First-principles data

NaTi3N4 [Pmmm]; DFT-r2SCAN; density: 4.71 g/cm³; cohesive energy: 5.78 eV/atom; states at Fermi level: 0.183 per eV per atom
perite (PbBiO2Cl); DFT-r2SCAN; electronic permittivity: 5.21; lowest optical vibration: 68 cm⁻¹; highest vibration at Γ, with the longitudinal shift: 561 cm⁻¹
NaSrPo3 [Cmcm]; r2SCAN+rVV10, from the optical spectrum; plasma energy of the free electrons: 5.67 eV
CuPO2F2 [Cmcm]; r2SCAN+rVV10; energy of formation: -2.06 eV/atom